Computed values

According to r2SCAN+D3(BJ), C2N4O4Te3 [C2/c] has a unit cell volume of 912.9 Å³ and a number of atoms in the cell of 52. According to r2SCAN+rVV10, Re3TlSe4Cl2 [P-1] has a unit cell volume (Z = 2) of 472.0 Å³. At the PET-MAD-S 1.6 (machine-learned potential) level, Zr2Rh2InGa [Amm2] shows a unit cell volume (12 atoms) of 214.1 Å³ and a volume per atom of 17.84 Å³. According to SevenNet-l3i5 (machine-learned potential), ordered In0.5Al0.5P0.5As0.5 [R3m] has a unit cell volume (hexagonal axes, 12 atoms) of 296.6 Å³. According to DFT-PBEsol, Sn2TiO6 [P-31m] has a unit cell volume (9 atoms) of 101.5 Å³. According to DFT-r2SCAN, Cu2InAl3 [Fmm2] has a unit cell volume of 376.7 Å³ and a number of formula units Z of 4. At the r2SCAN+rVV10 level, trilead tetraoxide (Pb3O4) [P21/c] shows a unit cell volume of 256.1 Å³, a number of atoms in the cell of 14 and a volume per atom of 18.30 Å³. At the MACE-MPA-0 (machine-learned potential) level, Co2Pd [P-3m1] shows a unit cell volume (Z = 1) of 37.95 Å³. At the DFT-r2SCAN level, Pb13In2Ca5 [P4/m] shows a unit cell volume of 584.2 Å³, a number of atoms in the cell of 20 and a volume per atom of 29.21 Å³. At the DFT-PBE level, URbO3 [Pm-3m] shows a unit cell volume of 82.90 Å³ and a number of atoms in the cell of 5. According to PET-OMAD-S (machine-learned potential), M'-YTaO4 [P2/c] has a unit cell volume of 145.2 Å³ and a number of atoms in the cell of 12. According to PET-MAD-S 1.6 (machine-learned potential), hcp elemental magnesium has a unit cell volume (2 atoms) of 45.54 Å³.